Calculations on In4SnTe8 (space group R3m, no. 160) with HSEsol yield a cell volume V (hexagonal axes) of 1283 Å³ and a number of formula units Z of 3.

With PET-OMat-S (machine-learned potential), we obtain for Hf6FeAs2 (space group P-62m, no. 189) a cell volume V of 169.3 Å³, a number of formula units Z of 1 and a volume per atom of 18.82 Å³.